{"compound": "OsPt7BeSi3(01-11) slab", "space_group": "No. 160", "method": "r²SCAN", "surface energy [J m⁻²]": 1.97}